Simulation summary

Task: estimate the r²SCAN result for cubanite (CuFe2S3) (space group Pnma).
Answer: elastic constant C33 110 GPa, elastic constant C44 25.9 GPa and elastic constant C66 19.1 GPa

Task: estimate the r2SCAN+rVV10 result for Ba5Bi5Sb2 (space group C2/m).
Answer: resistivity–mean free path product along the worst axis 391 ×10⁻¹⁶ Ω m²

Q: What does r2SCAN + SOC give for CuInTeS (space group Cc) (remark: The undoped crystal's own electrons and holes change the coefficient by 10 μV/K or more up to 10¹⁸ per cm³ at 600 K and up to 10¹⁹ at 900 K, and the second set's often at heavier doping and lower temperature too. Those values, of which some even have their sign reversed, hang on the gap, and on giving electrons and holes the same relaxation time. r2SCAN usually makes a gap too narrow. HSE06 gives these bands a gap of 1.00 eV)?
A: The undoped electrical conductivity over relaxation time at 300 K is 0.00032 ×10¹⁸ per Ω m s, the undoped electrical conductivity over relaxation time at 600 K is 0.059 ×10¹⁸ per Ω m s and the undoped electrical conductivity over relaxation time at 900 K is 0.42 ×10¹⁸ per Ω m s.

Q: What does r2SCAN+rVV10 give for InSn2Bi (space group I4/mmm)?
A: The G is 11.4 GPa, the Young's modulus E is 31.9 GPa, the Poisson ratio is 0.40, the mass density is 7.95 g/cm^3, the K is 52.3 GPa and the universal elastic anisotropy index is 23.

Q: What does r2SCAN+rVV10 give for C12H15NO (space group P21)?
A: The N NQCC (absolute value) is 3.94 MHz and the N NQR frequency ν_NQR (highest line) is 3.01 MHz.

Task: estimate the r²SCAN result for NaMgSn (space group Imm2).
Answer: magnetization M 0.00 μB/atom

Q: What does r²SCAN give for Ca3GaAlSi2 (space group Imm2)?
A: The daylight transmission at 10 nm thickness is 27 %, the hyperbolic bandwidth is 0.38 eV and the mean imaginary dielectric constant ε₂ due to interband transitions at wavelengths of 800 to 2500 nm is 9.1.

Task: estimate the r²SCAN result for BaAgRhF6 (space group P312).
Answer: me* 6.10 m₀